First-principles data

## V$_6$N (space group No. 162), using the Mn$_6$N cell parameters
PBEsol+DMFT results
maximum dynamically screened moment of a d shell in the paramagnetic state: 0.197 Bohr magnetons
maximum short-time (τ = 0) d-shell moment: 1.815 Bohr magnetons
mass enhancement m*/m: 1.264

## Fe$_4$V (space group No. 87)
r2SCAN results
modulus of rigidity: 88.9 GPa
Young's modulus: 226 GPa
Poisson's coefficient ν: 0.27
crystallographic density D$_x$: 7.62 g/cm³
inverse volume compressibility: 166 GPa
universal anisotropic index: 0.17